Q: What does PET-OMat-S (machine-learned potential) give for the V(Ir) (q = 0) defect (site 2 of 3) in La4Ir3Cu (Pmm2, no. 25) (32-atom supercell, elemental reference states)?
A: The defect formation enthalpy ΔH_f is 0.97 eV.

Task: estimate the DFT-PBEsol result for the V(O) (q = 0) defect (site 2 of 4) in LiFeSiO4 (Pc, no. 7) (28-atom supercell, elemental reference states).
Answer: defect formation enthalpy ΔH_f 4.78 eV

Task: estimate the SOGGA result for the V(O) (q = 0) defect (site 1 of 3) in YGaO3 (C2/c, no. 15) (40-atom supercell, elemental reference states) (remark: doubtful: it includes the strain energy of another functional's geometry).
Answer: defect formation enthalpy ΔH_f 5.07 eV

Task: estimate the DFT-r2SCAN result for the V(Ti) (q = 0) defect in Mg4TiN4 (P-1, no. 2) (Ti-rich).
Answer: defect formation enthalpy ΔH_f 9.77 eV

Task: estimate the PET-OMat-S (machine-learned potential) result for the Co(Ru) (q = 0) defect in MnRuCoSn (F-43m, no. 216) (32-atom supercell, elemental reference states).
Answer: defect formation enthalpy ΔH_f -0.17 eV

Task: estimate the r2SCAN+U result for the V(O) (q = 0) defect in ZnFeRhO4 (Imma, no. 74) (O-rich).
Answer: defect formation enthalpy ΔH_f 3.79 eV

Q: What does r2SCAN+D3(BJ)-ATM give for the As(i) (q = 0) defect in RuPdAs (F-43m, no. 216) (48-atom supercell, elemental reference states)?
A: The defect formation enthalpy ΔH_f is 1.51 eV.

Q: What does DFT-r2SCAN give for the V(Sr) (q = 0) defect in SrSn3 (R-3m, no. 166) (6c site (0, 0, 0.14), under Sr-rich conditions)?
A: The defect formation enthalpy ΔH_f is 2.50 eV.